[r2SCAN] Ir2GeSi (#31): iridium 5d occupation number per atom = 8.1, barycentre of the filled part of the Ir 5d band referenced to the Fermi energy = -3.14 eV, germanium 4s occupation number per atom = 1.4, barycentre of the filled part of the Ge 4s band referenced to the Fermi energy = -9.45 eV, germanium 4p occupation number per atom = 2.7, barycentre of the filled part of the Ge 4p band referenced to the Fermi energy = -4.37 eV